DFT results

Crystal & Space group & Functional & Minimum plasma energy over polarizations [eV] & Second-largest principal plasma energy ħω_p as a fraction of the largest & Fraction of incident solar radiation absorbed by a flat surface [%] & Luminous transmittance in daylight (10 nm film) [%] & Negative of the ratio of the real to the imaginary part of the permittivity at 1550 nm & Spectral reflectance at 1550 nm [%] \\
\hline
Na2H & Ibam & r2SCAN+rVV10 & 2.00 & 0.61 & 49 & 71 & 1.09 & 57 \\